DFT results

| Compound | Symmetry | System | Method | Result |
|---|---|---|---|---|
| LiAgSn2Te2F2 | P-4m2 | - | DFT-HSE06 | calculated lowest direct bandgap 1.921 eV |
| AgBi3S6 | P-1 | +1.6% uniaxial strain along [010] | DFT (LDA) | softest optical mode frequency at q = 0 (negative if unstable) 26.11 cm^-1 |